| Formula | Space group | Theory | Anisotropic Eliashberg Tc (r2SCAN) [K] |
|---|---|---|---|
| Ca2Au7Al3 | P2/m | anisotropic Eliashberg theory in r2SCAN | 2.7 |
| SrCa3Al4Si4 | P-6m2 | anisotropic Eliashberg theory in r2SCAN | 6.7 |